Calculated properties

CrMo4Ni (P3m1) / GGA-PBEsol / unit-cell volume (Z = 1) 84.94 Å³ / volume per atom 14.16 Å³